First-principles data

Cs2Sr2Co2O7 (P-31m) was studied in r²SCAN+U, where its magnetic moment equals 0.00 μB/formula unit.

Ni2CoFe (P4/mmm, #123) was studied in r²SCAN, where its magnetic moment equals 5.98 μB/formula unit.

Within r²SCAN, Cu4EuP3 (P4/mmm, #123) is found to have a magnetic moment of 6.6 μB/formula unit.

monoclinic chromium(III) chloride was studied in BLYP (remark: it relaxed far from the starting structure), where its magnetic moment equals 3.0 μB/formula unit.

BiAuLi2 (Pnma, #62) was studied in r²SCAN+D4, where its magnetic moment equals 0.00 μB/formula unit.

Within MS2, rock-salt holmium arsenide (remark: doubtful: the cell isn't fully relaxed; other calculations of this phase find no net moment) is found to have a magnetic moment of 3.79 μB/formula unit.

CoFe2Se4 (C2/m) was studied in HSE06 (remark: other calculations of this phase find no net moment), where its magnetic moment equals 7.00 μB/formula unit.

Within r²SCAN, K3Er2RhS6 (C2/m) (remark: 4f moments left out) is found to have a magnetic moment of 0.00 μB/formula unit.